First-principles data

Task: estimate the optB88-vdW result for fluorite cadmium fluoride.
Answer: unit-cell volume 160.4 Å³ and number of atoms in the cell 12

Task: estimate the LDA result for dihafnium sulfide (Hf₂S) in P6₃/mmc, no. 194.
Answer: unit-cell volume (Z = 2) 110.5 Å³

Task: estimate the PBEsol result for Au2ZnGeTe4 in I-4.
Answer: unit-cell volume 468.5 Å³ and number of atoms in the cell 16

Q: What does PET-OMAD-S (machine-learned potential) give for niobium nitride (NbN) in I4₁md, no. 109?
A: The unit-cell volume (Z = 4) is 85.45 Å³ and the volume per atom is 10.68 Å³.

Q: What does PBEsol give for zincblende indium antimonide in F4̄3m, no. 216?
A: The unit-cell volume (Z = 4) is 277.5 Å³.

Q: What does PET-OMat-S (machine-learned potential) give for ZnMn2Te4 in Fd-3m?
A: The unit-cell volume (Z = 8) is 1526 Å³.

Task: estimate the HSEsol result for the Pt-Fe compound Pt₂Fe₇ in P3̄1m, no. 162 (remark: doubtful: the cells may be in different spin or electronic states, so their differences needn't come from the stated change).
Answer: unit-cell volume 117.1 Å³ and number of atoms in the cell 9

Q: What does r2SCAN give for the Zr-Co-Rh-Sn compound ZrCoRhSn in F4̄3m, no. 216?
A: The unit-cell volume is 263.5 Å³, the number of atoms in the cell is 16 and the volume per atom is 16.47 Å³.